Computed values

Cu2ZnSnS4 (P-42m) / PET-OMat-S (machine-learned potential) / energy difference ΔE with respect to the I-4 phase 2.20 meV/atom